First-principles data

- Cs2SrTi2O6 [I4/mmm]: DFT (r2SCAN) area fraction of the dominant facet family in the Wulff shape 77 %, degree of flatness of the equilibrium particle shape 6.06, elongation of the equilibrium crystal shape 1, formation energy E_f of 5 nm NPs -2.865 eV atom⁻¹